DFT results

compound	space group	theory	remark	result
CdScS2	R-3m	PBEsol	-	unit cell volume (hexagonal axes, Z = 3) 231.6 Å³
Na3Mg2SbO6	C2/m	PBE	-	unit cell volume 275.3 Å³; number of atoms in the cell 24; volume per atom 11.47 Å³
AuGa5	C2/m	r2SCAN	-	unit-cell volume 436.3 Å³; number of atoms in the cell 24; volume per atom 18.18 Å³
ZrCd8Zn7Si16P32	I-4, No. 82	r2SCAN	-	volume of the unit cell 2595 Å³; number of atoms in the cell 128
La3In2	Immm	rev-vdW-DF2	-	cell volume V (10 atoms) 327.0 Å³
hcp gold	-	r2SCAN+rVV10	-	cell volume 34.51 Å³; number of atoms in the cell 2
NiRuZnGa	Pmmm	r2SCAN	-	volume of the unit cell 50.60 Å³; number of atoms in the cell 4
SrIrGe	P213, No. 198	r2SCAN	-	unit cell volume 287.6 Å³; number of formula units Z 4
Zn5S4Te	I-4m2	PBEsol	-	volume of the conventional unit cell 416.4 Å³; number of atoms in the cell 20
Ta2SiNS4	P-3m1, No. 164	r2SCAN+rVV10	-	unit cell volume (Z = 1) 134.5 Å³
YMg9Cu3	C2/m, No. 12	r2SCAN	-	cell volume V 510.6 Å³; number of atoms in the cell 26
La2Cu2Sn	Cmmm, No. 65	r2SCAN	-	cell volume V (10 atoms) 244.6 Å³; volume per atom 24.46 Å³
WTiMo2S8	Pm, No. 6	PBE+D3(BJ)	-	unit cell volume (12 atoms) 212.7 Å³; volume per atom 17.72 Å³
Pd2Ge	I4/mmm	PET-MAD-S 1.6 (machine-learned potential)	doubtful: it relaxed to a cell whose proportions differ from the given one's by over 8%	unit cell volume 97.31 Å³; number of formula units Z 2; volume per atom 16.22 Å³
HfCrSi	Pnma, No. 62	r2SCAN	-	unit cell volume 190.0 Å³; number of atoms in the cell 12; volume per atom 15.83 Å³
VMoIr10	Imm2, No. 44	PBEsol	-	unit cell volume (24 atoms) 336.7 Å³
Co2Ni2PtAl5	P2/m	PBEsol	-	volume of the conventional unit cell 120.7 Å³; number of atoms in the cell 10
Am(HF)(BF4)2F	P21/m, No. 11	r2SCAN	-	volume of the conventional unit cell 339.1 Å³; number of formula units Z 2
PbSi5C6	P31m	r2SCAN	-	cell volume (Z = 1) 136.6 Å³
tantalum(IV) oxide	Fm-3m, No. 225	r2SCAN	-	cell volume V (Z = 4) 123.6 Å³; volume per atom 10.30 Å³
cubic perovskite caesium cadmium fluoride	Pm-3m, No. 221	PET-OMat-S (machine-learned potential)	-	conventional cell volume (Z = 1) 94.90 Å³
Pt2Al3Ga	Pn-3m	MACE-MPA-0 (machine-learned potential)	-	volume of the conventional unit cell 210.6 Å³; number of atoms in the cell 12
Rb6CdBr8	Fm-3m, No. 225	r2SCAN+rVV10	-	unit cell volume (Z = 4) 2464 Å³; volume per atom 41.07 Å³
Pd4Zn3Si	Im-3m	r2SCAN	-	unit cell volume 221.4 Å³; number of atoms in the cell 16; volume per atom 13.84 Å³